β-Ga$_{2}$O$_{3}$ (C2/m) by SevenNet-l3i5 (machine-learned potential) -> volume of the unit cell 219.1 Å³, number of formula units Z 4
Pt$_{4}$Hf (P4/m) by DFT-r2SCAN -> volume of the unit cell 319.0 Å³, number of formula units Z 4
Ni$_{2}$Fe$_{7}$ (P$\bar{3}$m1) by DFT-PBEsol -> volume of the unit cell (Z = 1) 99.83 Å³
BiKO$_{2}$ (C2/c) by DFT-r2SCAN -> volume of the unit cell 305.8 Å³, number of formula units Z 4
SnRb$_{2}$F$_{6}$ (Fm$\bar{3}$m) by DFT-r2SCAN -> volume of the unit cell 659.5 Å³, number of formula units Z 4
Pb$_{2}$MnLa (I4/mmm) by DFT-PBE (remark: not the ground state) -> volume of the unit cell 444.2 Å³, number of atoms in the cell 16
Te2S3 (P1) by r²SCAN+rVV10 -> volume of the unit cell (Z = 14) 2085 Å³
NaYO$_{2}$ (C2/m) by SCAN+rVV10 -> volume of the unit cell (Z = 2) 108.4 Å³, volume per atom 13.55 Å³